Computed values

DFT-r2SCAN predicts that orthorhombic Y2NiPtSi4 (Amm2, No. 38) has an elastic stiffness constant C11 of 207 GPa, an elastic stiffness constant C12 of 70.9 GPa, an elastic stiffness constant C13 of 121 GPa, an elastic stiffness constant C22 of 190 GPa, an elastic stiffness constant C23 of 109 GPa and an elastic stiffness constant C33 of 211 GPa.
r²SCAN+rVV10 gives rhombohedral Ba2GaAl (R3m, No. 160) an elastic stiffness constant C11 of 60.1 GPa, an elastic stiffness constant C12 of 9.9 GPa, an elastic stiffness constant C13 of 2.9 GPa, an elastic stiffness constant C33 of 34.8 GPa, an elastic stiffness constant C44 of 1.9 GPa and an elastic stiffness constant C14 of 1.4 GPa.
DFT-r2SCAN gives monoclinic Zr4Co3Ge (Pm, No. 6) an elastic stiffness constant C46 of -9.2 GPa.
DFT-r2SCAN gives orthorhombic ScNi6In6 (Immm, No. 71) an elastic stiffness constant C44 of 43.2 GPa, an elastic stiffness constant C55 of 62.3 GPa and an elastic stiffness constant C66 of 41.8 GPa.
r²SCAN+U+rVV10 predicts that triclinic C12H18Mn3N4O18 (P-1, No. 2) has an elastic stiffness constant C45 of 10.7 GPa, an elastic stiffness constant C46 of -10.3 GPa and an elastic stiffness constant C56 of -3.4 GPa.
DFT-r2SCAN gives FePd2 (Immm) an elastic stiffness constant C44 of 101 GPa, an elastic stiffness constant C55 of 53.6 GPa and an elastic stiffness constant C66 of 102 GPa.
DFT-r2SCAN gives monoclinic FeNi4Pd (C2/m, No. 12) an elastic stiffness constant C44 of 134 GPa, an elastic stiffness constant C55 of 86.5 GPa, an elastic stiffness constant C66 of 127 GPa, an elastic stiffness constant C15 of 31.1 GPa, an elastic stiffness constant C25 of 1.4 GPa and an elastic stiffness constant C35 of -32.2 GPa.
r²SCAN+U+rVV10 gives C14H28CoNa2O20 (P-1) an elastic stiffness constant C24 of -2.2 GPa, an elastic stiffness constant C25 of -2.2 GPa, an elastic stiffness constant C26 of -2.5 GPa, an elastic stiffness constant C34 of -18.0 GPa, an elastic stiffness constant C35 of -13.5 GPa and an elastic stiffness constant C36 of 2.8 GPa.
r²SCAN+rVV10 and r²SCAN gives Zn5Te4S (Imm2) an elastic stiffness constant C44 of 36.4 GPa, an elastic stiffness constant C55 of 36.1 GPa and an elastic stiffness constant C66 of 17.3 GPa.
DFT-r2SCAN gives orthorhombic TaRu6Ga5 (Cmmm, No. 65) an elastic stiffness constant C44 of 125 GPa, an elastic stiffness constant C55 of 114 GPa and an elastic stiffness constant C66 of 95.3 GPa.
r²SCAN+rVV10 predicts that orthorhombic BaAl2Te4 (Cccm, No. 66) has an elastic stiffness constant C11 of 63.9 GPa, an elastic stiffness constant C12 of 16.2 GPa, an elastic stiffness constant C13 of 15.1 GPa, an elastic stiffness constant C22 of 43.5 GPa, an elastic stiffness constant C23 of 13.2 GPa and an elastic stiffness constant C33 of 42.7 GPa.
DFT-r2SCAN predicts that LaAg(SO4)2 (P-1) has an elastic stiffness constant C24 of -8.7 GPa, an elastic stiffness constant C25 of 4.7 GPa, an elastic stiffness constant C26 of 2.7 GPa, an elastic stiffness constant C34 of -8.2 GPa, an elastic stiffness constant C35 of 0.6 GPa and an elastic stiffness constant C36 of -5.5 GPa.
r²SCAN+rVV10 gives triclinic LiPdCl4 (P-1, No. 2) an elastic stiffness constant C24 of -0.7 GPa, an elastic stiffness constant C25 of -1.2 GPa, an elastic stiffness constant C26 of 1.5 GPa, an elastic stiffness constant C34 of -0.6 GPa, an elastic stiffness constant C35 of -0.6 GPa and an elastic stiffness constant C36 of -0.9 GPa.
DFT-r2SCAN gives NiPd4In (C2/m) an elastic stiffness constant C46 of -18.0 GPa.
DFT-r2SCAN predicts that monoclinic Rb6Ge2O7 (P21/c, No. 14) has an elastic stiffness constant C46 of 1.0 GPa.
DFT-r2SCAN predicts that tetragonal FeCoAl2 (I4/mmm, No. 139) has an elastic stiffness constant C11 of 323 GPa, an elastic stiffness constant C12 of 67.2 GPa, an elastic stiffness constant C13 of 107 GPa, an elastic stiffness constant C33 of 220 GPa, an elastic stiffness constant C44 of 129 GPa and an elastic stiffness constant C66 of 121 GPa.
r²SCAN+U gives Li3Fe2(PO4)3 (R-3) an elastic stiffness constant C11 of 182 GPa, an elastic stiffness constant C12 of 69.5 GPa, an elastic stiffness constant C13 of 69.2 GPa, an elastic stiffness constant C33 of 133 GPa, an elastic stiffness constant C44 of 57.6 GPa and an elastic stiffness constant C14 of -5.7 GPa.
DFT-r2SCAN predicts that rhombohedral Ba3Sr2 (R-3m, No. 166) has an elastic stiffness constant C11 of 17.0 GPa, an elastic stiffness constant C12 of 6.7 GPa, an elastic stiffness constant C13 of 2.8 GPa, an elastic stiffness constant C33 of 25.0 GPa, an elastic stiffness constant C44 of 4.9 GPa and an elastic stiffness constant C14 of -3.9 GPa.
DFT-r2SCAN gives orthorhombic Ca2Ir2Sn (Immm, No. 71) an elastic stiffness constant C44 of 21.5 GPa, an elastic stiffness constant C55 of 44.9 GPa and an elastic stiffness constant C66 of 47.5 GPa.
DFT-r2SCAN gives tetragonal LaMg2Ag4 (I4/mmm, No. 139) an elastic stiffness constant C11 of 114 GPa, an elastic stiffness constant C12 of 66.8 GPa, an elastic stiffness constant C13 of 37.5 GPa, an elastic stiffness constant C33 of 119 GPa, an elastic stiffness constant C44 of 20.0 GPa and an elastic stiffness constant C66 of 26.6 GPa.
DFT-r2SCAN gives Y2Ga5 (C2/m) an elastic stiffness constant C11 of 180 GPa, an elastic stiffness constant C12 of 37.1 GPa, an elastic stiffness constant C13 of 47.4 GPa, an elastic stiffness constant C22 of 133 GPa, an elastic stiffness constant C23 of 48.9 GPa and an elastic stiffness constant C33 of 164 GPa.
DFT-r2SCAN predicts that orthorhombic BaCa3Ga2 (Cmmm, No. 65) has an elastic stiffness constant C11 of 30.3 GPa, an elastic stiffness constant C12 of 18.9 GPa, an elastic stiffness constant C13 of 27.2 GPa, an elastic stiffness constant C22 of 38.2 GPa, an elastic stiffness constant C23 of 11.9 GPa and an elastic stiffness constant C33 of 33.6 GPa.
DFT-r2SCAN gives orthorhombic MnNi6Ga5 (Cmmm, No. 65) an elastic stiffness constant C44 of 103 GPa, an elastic stiffness constant C55 of 105 GPa and an elastic stiffness constant C66 of 12.4 GPa.
r²SCAN+U gives trigonal Ag2GaCrO4 (P-3m1, No. 164) an elastic stiffness constant C11 of 255 GPa, an elastic stiffness constant C12 of 87.6 GPa, an elastic stiffness constant C13 of 91.9 GPa, an elastic stiffness constant C33 of 432 GPa, an elastic stiffness constant C44 of 14.4 GPa and an elastic stiffness constant C14 of 1.8 GPa.